CuNi3Se4 [P-4m2]
functional: r2SCAN meta-GGA
normalized volume derivative of the magnetic moment, (V/M)(dM/dV): 6.21
bulk modulus: 78.0 GPa

FeRhSi [P4/nmm]
functional: r2SCAN meta-GGA
normalized volume derivative of the magnetic moment, (V/M)(dM/dV): 0.55
bulk modulus: 212 GPa

Co$_2$Fe$_2$V$_2$GeSi [P$\bar{4}$m2, no. 115]
functional: r2SCAN meta-GGA
normalized volume derivative of the magnetic moment, (V/M)(dM/dV): 2.10
bulk modulus: 229 GPa

Zr2Fe3Ir [R-3m]
functional: r2SCAN meta-GGA
normalized volume derivative of the magnetic moment, (V/M)(dM/dV): 1.06
bulk modulus: 164 GPa

CrVGeC [P$\bar{3}$m1, no. 164]
functional: r2SCAN meta-GGA
normalized volume derivative of the magnetic moment, (V/M)(dM/dV): 1.22
bulk modulus: 170 GPa

FeHfO$_{6}$Sr$_{2}$ [P4/mmm]
functional: r2SCAN+U
normalized volume derivative of the magnetic moment, (V/M)(dM/dV): 0.28
bulk modulus: 166 GPa

Fe$_4$VHf [F$\bar{4}$3m, no. 216]
functional: r2SCAN meta-GGA
normalized volume derivative of the magnetic moment, (V/M)(dM/dV): 1.13
bulk modulus: 148 GPa

GaMn$_4$Ge$_3$ [R3, no. 146]
functional: r2SCAN meta-GGA
normalized volume derivative of the magnetic moment, (V/M)(dM/dV): 1.11
bulk modulus: 77.8 GPa

Sr3CaMn2FeO10 [I4mm]
functional: r2SCAN+U
normalized volume derivative of the magnetic moment, (V/M)(dM/dV): 0.50
bulk modulus: 154 GPa